{"compound": "KErSnI6", "space_group": "P312", "method": "r2SCAN+rVV10", "electron density-of-states effective mass [mₑ]": 3.8, "effective DOS Nc (T = 300 K) [cm⁻³]": 1.9e+20, "energy separation to the next conduction band [eV]": 0.09, "effective mass of holes [mₑ]": 3.3, "hole DOS effective mass [mₑ]": 8.0, "valence band effective density of states Nv at 300 K [cm⁻³]": 5.7e+20}
{"compound": "K2Pu2O7", "space_group": "C2/c", "method": "r2SCAN", "electron density-of-states effective mass [mₑ]": 5.4, "effective DOS Nc (T = 300 K) [cm⁻³]": 3.1e+20, "separation between the lowest conduction band and the next one of the same spin [eV]": 0.12, "separation between the spin-up and spin-down conduction band minima [eV]": 0.76, "effective mass of holes [mₑ]": 3.1, "hole DOS effective mass [mₑ]": 2.9}
{"compound": "CuFe(PO4)2", "space_group": "R3", "method": "r2SCAN+U", "electron density-of-states effective mass [mₑ]": 7.5, "effective DOS Nc (T = 300 K) [cm⁻³]": 5.1e+20, "separation between the lowest conduction band and the next one of the same spin [eV]": 0.00, "separation between the spin-up and spin-down conduction band minima [eV]": 0.08, "effective mass of holes [mₑ]": 3.3, "hole DOS effective mass [mₑ]": 5.6}
{"compound": "Rb2CuTaSe4", "space_group": "Fddd", "method": "r2SCAN+rVV10", "electron density-of-states effective mass [mₑ]": 4.1, "effective DOS Nc (T = 300 K) [cm⁻³]": 2.1e+20, "energy separation to the next conduction band [eV]": 0.00, "effective mass of holes [mₑ]": 2.2, "hole DOS effective mass [mₑ]": 6.1, "valence band effective density of states Nv at 300 K [cm⁻³]": 3.8e+20}